Computed values

Se4Sn3Sr (Cmmm)
functional: r2SCAN+rVV10
principal EFG component V_zz at the Sr site: -0.37 ×10²¹ V/m²
η_Q(Sr): 0.37
absolute value of the nuclear quadrupole coupling constant of strontium: 2.69 MHz
Sr NQR frequency ν_NQR (highest line): 0.444 MHz